- MnTe2 in Pa-3: PBE unit cell volume (Z = 4) 298.2 Å³
- K4LiMg3H12 in Im-3m: r2SCAN unit cell volume (40 atoms) 515.2 Å³
- RbLiCdS2 in I-4m2: LDA unit cell volume 222.2 Å³, number of formula units Z 2
- alpha-cristobalite SiO2: PBE unit cell volume (Z = 4) 182.2 Å³
- CuSe3Br in Pmna: PBE+D3 unit cell volume (Z = 4) 484.2 Å³, volume per atom 24.21 Å³
- Na4GaCl5 in C2/m: PBEsol unit cell volume (20 atoms) 454.0 Å³
- Ac2CoN2 in I4/mmm: PBEsol unit cell volume 183.7 Å³, number of atoms in the cell 10
- CsBaSb in P4/nmm: HSE06 unit cell volume 320.7 Å³, number of formula units Z 2, volume per atom 53.44 Å³